ordered Hf₀.₅Ti₀.₅O₂ (#115) by DFT (PBEsol) -> unit cell volume (6 atoms) 61.45 Å³
KGeTe (#63) by DFT (PBEsol) -> unit cell volume (12 atoms) 429.1 Å³
PbSe (lead monoselenide) (#194) by HSE06 hybrid DFT -> unit cell volume 119.1 Å³, number of formula units Z 2
CaAgZn₂ (#166) by DFT (PBEsol) -> volume of the unit cell (hexagonal axes, 12 atoms) 246.5 Å³
Zr₂FeIr₂CoGa₂ (#115) by HSE06 hybrid DFT -> conventional cell volume (Z = 1) 119.9 Å³, volume per atom 14.98 Å³
Ca₂LaTaSe₆ (#148) by DFT (PBEsol) -> cell volume V (hexagonal axes, 30 atoms) 837.7 Å³
K11In6Bi9 (P-1) by r2SCAN+rVV10 -> unit cell volume 1877 Å³, number of atoms in the cell 52
ordered K₂S₀.₅Se₀.₅ (#123) by LAK -> volume of the unit cell (6 atoms) 213.3 Å³, volume per atom 35.55 Å³
LiCaAlF₆ (lithium calcium hexafluoroaluminate) (#163) by HSEsol -> unit cell volume 204.8 Å³, number of atoms in the cell 18
antifluorite dilithium telluride (#225) by PET-OMAD-S (machine-learned potential) -> unit cell volume 268.0 Å³, number of formula units Z 4
GeHf₃O₈ (#10) by optB88-vdW -> unit-cell volume 142.0 Å³, number of atoms in the cell 12
C34H24S2 (C2/c) by HSE06+D3(BJ) -> volume of the unit cell 2351 Å³, number of atoms in the cell 240